Computed values

When orthorhombic Al2Co (space group Fddd) (keeping the CoCd2 lattice) is calculated with PBEsol+DMFT, the electronic heat capacity coefficient γ is 16.755 mJ/(mol K²). When SrNi (space group Cmcm) is calculated with r2SCAN meta-GGA, the energy above hull is 80 meV/atom, the cohesive energy is 3.18 eV/atom, the states at Fermi level is 0.55 per eV per atom, the unenhanced Sommerfeld coefficient is 2.62 mJ/(mol K²) and the density is 4.71 g/cm³.